Compound & Symmetry & Method & Remark & Result \\
\hline
rhombohedral La$_3$BiS$_6$ & R$\bar{3}$, rhombohedral & r2SCAN+rVV10 & - & magnetic moment 0.00 μB per formula unit \\
rhombohedral Zn$_3$NiTiSiO$_8$ & R3m, rhombohedral & PBE+U & another spin order may be lower & magnetic moment per formula unit 2.00 μB \\